Simulation summary

Q: What does DFT-r2SCAN give for TaRuAs in Pnma, No. 62?
A: The ΔHf is -0.44 eV/atom.

Q: What does BEEF-vdW give for α-vanadium pentoxide in Pmmn, No. 59?
A: The ΔHf is -2.29 eV/atom.
Measurements on V2O5 (Pmmn) find a formation enthalpy of -1552 kJ/mol, or -2.298 eV/atom (298 K).